compound	space group	theory	unit cell volume (Z = 2) [Å³]
WRuNi$_2$	I-4m2, no. 119	PET-OMat-S (machine-learned potential)	102.8
RuCoNiSi6	Imm2	GGA-PBE	247.1